r²SCAN+rVV10 run on Hg4SnSe6 [C222] finished: net magnetic moment = 0.00 μB/formula unit
r2SCAN run on TaNi7 [Fm-3m, #225] (remark: another spin order may be lower) finished: net moment = 2.23 μB/formula unit
r2SCAN run on Zr4Co2Cd2In3 [Pbam, #55] finished: net magnetic moment per formula unit = 0.00 μB
r2SCAN run on MnV2Te4 [C2/m] finished: magnetic moment = 9.00 μB per formula unit
r²SCAN+rVV10 run on HgScTc2O8 [P-3m1] finished: magnetic moment per formula unit = 0.75 μB
r²SCAN+D3(BJ) run on SrTiF5 [C2/c, #15] (remark: other calculations of this phase find no net moment) finished: net magnetic moment = 1.00 μB per formula unit
PBE run on CoPdPt [I4mm, #107] (remark: another spin order may be lower) finished: net moment per formula unit = 2.63 μB
HSE06+D3 run on Mg2Be2As2Te [R-3m, #166] finished: magnetic moment = 0.00 μB per formula unit